Calculated properties

When Al$_4$InCuS$_8$ (space group R3m, rhombohedral) is calculated with r2SCAN, the Raman shift Δν̃ of the most intense peak is 424 1/cm, the percentage of the total Raman spectral area in the strongest line is 23, the Raman efficiency dS/dΩ of the most intense line is 360 ×10⁻⁹ per cm per sr, the summed Raman efficiency ΣS_i (all peaks) is 1500 ×10⁻⁹ per cm per sr and the average electronic permittivity ε$_{el}$ is 6.36.
When FeSrP (space group P4/nmm, tetragonal) is calculated with r2SCAN + spin-orbit coupling, the magneto-crystalline anisotropy energy density K$_{MCA}$ is 0.45 MJ/m³ and the E$_{MAE}$ is 0.19 meV per magnetic atom.
When MnCa$_2$N$_3$ (space group C2/c, monoclinic) is calculated with r2SCAN, the F$_{vib}$(50 K) is 65 meV/atom, the F$_{vib}$(100 K) is 64 meV/atom, the F$_{vib}$(200 K) is 55 meV/atom, the F$_{vib}$(298 K) is 38 meV/atom, the F$_{vib}$(600 K) is -50 meV/atom and the F$_{vib}$(1000 K) is -223 meV/atom.
When Al$_3$Cu$_2$Co (space group P4/mmm, tetragonal) is calculated with r2SCAN, the 3d orbital population per Co atom (occupied states) is 8.1, the occupied Co 3d band centre relative to E$_F$ is -2.21 eV, the 3d orbital population per Cu atom (occupied states) is 9.7, the occupied Cu 3d band centre relative to E$_F$ is -4.39 eV, the 3p orbital population per Al atom (occupied states) is 2.5 and the occupied Al 3p band centre relative to E$_F$ is -4.65 eV.